Simulation summary

Boltzmann equation in the hybrid HSE06, with S's mass set to 139 gives La<sub>2</sub>OS<sub>2</sub> (P2<sub>1</sub>/c) (temperature: 300, mass of: S, mass: 139.0) a coherence fraction κ<sub>C</sub>/κ<sub>L</sub> at 300 K (HSE06 phonon BTE, one element's mass changed) of 8.99 %, a relative contribution of four-phonon processes to the scattering of heat-carrying modes at 300 K, from the HSE06 Boltzmann transport equation with the atomic mass of one element modified of 5.3 %, a Λ<sub>50</sub>% of κ<sub>L</sub> accumulation (300 K, BTE, HSE06, one element's mass changed) of 23.4 nm, a HSE06 phonon BTE thermal conductivity in the a direction at 300 K with a modified mass for one atomic species of 2.00 W m⁻¹ K⁻¹, a lattice thermal conductivity along the b axis at 300 K from the Boltzmann transport equation in HSE06 with the atomic mass of one element changed of 2.54 W m⁻¹ K⁻¹ and a κ<sub>lat</sub>,c (300 K, BTE, HSE06, mass substitution on one element) of 2.38 W m⁻¹ K⁻¹.